DFT results

Formula & Space group & System & Theory & Remark & Result & experimental value \\
\hline
Zn$_{2}$Mo$_{3}$O$_{8}$ & P6$_{3}$mc & - & an independent-particle absorption spectrum (r2SCAN, shifted to HSE06's gap) & - & birefringence (λ = 589 nm) 0.635; index of refraction at 589 nm 2.77; calculated energy of the absorption threshold above the fundamental gap 0.01 eV & - \\
double perovskite Cs$_{2}$CuSbCl$_{6}$ & - & - & r2SCAN+rVV10 & - & net spin moment 0.00 μB/atom & - \\
InSbTe$_{3}$ & R3m & - & r2SCAN+rVV10 & - & ρ$_{calc}$ 6.40 g/cc; ΔE vs. competing phases 12 meV per atom; crystal binding energy relative to isolated atoms 2.85 eV/atom & - \\
Cs$_{2}$Se & P4$_{2}$/mnm & - & DFT (PBE) & - & heat of formation -1.00 eV/atom & - \\
LiCuMnSe$_{2}$ & I-4 & - & a study of an altermagnet's splitting in HSE06 (with r2SCAN's k-mesh correction) & from a coarse k-mesh & HSE06-calculated average altermagnetic (AM) splitting of opposite-spin bands 0.104 eV & - \\
LiHSe & Ama2 & - & r2SCAN, averaged at 300 K & - & avg. m$_{h}$* 0.90 mₑ & - \\
chalcopyrite AgGaTe$_{2}$ & - & - & DFT (PBEsol) & without LO-TO splitting & highest-frequency Γ mode without LO–TO splitting 200 1/cm & - \\
CoCl2 & I-42d & - & r2SCAN+U & - & ρ$_{calc}$ 2.74 g/cc; ΔE vs. competing phases 47 meV per atom & CoCl2 (hexagonal, R-3m): density 3.36 g/cm³ (298 K) \\
MnBi2Te4 & R-3m & sheet, 1 layer & r2SCAN+D3(BJ) & - & cleaving energy 0.31 J m⁻² & - \\
cubic Laves phase LaNi$_{2}$ & - & - & DFT (r2SCAN) & - & bulk resistivity at room temperature 34.3 μΩ cm & - \\
SrAs2O6 & P-31m & - & PET-OMat-S (machine-learned potential) & - & lowest q = 0 optical phonon frequency ν$_{opt}$ (minus sign if imaginary) 115.4 1/cm; orientation-averaged phonon thermal conductivity at 300 K 10.39 W/(m·K); phonon thermal conductivity κ$_{ph}$ in the plane normal to c at 300 K 12.67 W/(m·K); phonon thermal conductivity along the c-axis at 300 K 5.818 W/(m·K); directionally averaged lattice thermal conductivity at 300 K without isotope scattering 10.42 W/(m·K) & - \\
Mg4Ru3B5 & C2 & - & DFT (r2SCAN) & - & ρ$_{calc}$ 5.14 g/cc; crystal binding energy relative to isolated atoms 4.74 eV/atom; DOS at E$_{F}$ 0.279 per eV per atom & - \\